BaCa2Al9 [R-3m, rhombohedral] by r2SCAN meta-GGA => colour parameter L* 84, a* 2, colour coordinate b* 0.00, C*_ab 2
LaMg11Pd [C2/m, monoclinic] by r2SCAN meta-GGA => colour parameter L* 88, a* 1, colour coordinate b* 4, C*_ab 4
BaSr2RhIn [P4/mmm, tetragonal] by r2SCAN meta-GGA => colour parameter L* 71, a* 1, colour coordinate b* 6, C*_ab 6
TiVMo6 [P4/mmm, tetragonal] by r2SCAN meta-GGA => colour parameter L* 82, a* 0.00, colour coordinate b* 3, C*_ab 3
Y2Ni4ZnP3 [P-4m2] by r2SCAN meta-GGA => colour parameter L* 71, a* 3, colour coordinate b* 0.00, C*_ab 3
Ni2TeSe [Cm] by r2SCAN meta-GGA => colour parameter L* 82, a* 1, colour coordinate b* 8, C*_ab 8
CaY3Ru2 [P4/mmm, tetragonal] by r2SCAN meta-GGA => colour parameter L* 75, a* 2, colour coordinate b* 8, C*_ab 8
SrPt2Au4 [I4/mmm, tetragonal] by r2SCAN meta-GGA => colour parameter L* 77, a* 5, colour coordinate b* 5, C*_ab 7
LaZn [Pnma, orthorhombic] by r2SCAN meta-GGA => colour parameter L* 85, a* -4, colour coordinate b* 5, C*_ab 6
TiPd3 [P63/mmc] by r2SCAN meta-GGA => colour parameter L* 83, a* 2, colour coordinate b* -1, C*_ab 2
Ba2Pt4Ga3Sn [P-4m2] by r2SCAN meta-GGA => colour parameter L* 84, a* -4, colour coordinate b* 18, C*_ab 18
NiRhPdGa [F-43m, cubic] by r2SCAN meta-GGA => colour parameter L* 81, a* -3, colour coordinate b* 4, C*_ab 5
HfNbP [Pnma, orthorhombic] by r2SCAN meta-GGA => colour parameter L* 78, a* -1, colour coordinate b* 2, C*_ab 2
V2Ru5P [Pbam] by r2SCAN meta-GGA => colour parameter L* 84, a* 1, colour coordinate b* -1, C*_ab 1
La2RhGa7 [P-4m2, tetragonal] by r2SCAN meta-GGA => colour parameter L* 83, a* 0.00, colour coordinate b* 6, C*_ab 6
Ca2IrSi3 [Fmmm, orthorhombic] by r2SCAN meta-GGA => colour parameter L* 72, a* 2, colour coordinate b* 8, C*_ab 8